Simulation summary

Cs$_{4}$SSe$_{3}$Te$_{2}$(001) slab (Pm) / r²SCAN+rVV10 / γ$_{surf}$: 0.27 J m-2
O$_{6}$RhSr$_{2}$Y (Fm$\bar{3}$m) / DFT (r2SCAN) / mean atomic volume: 13.8 Å³ per atom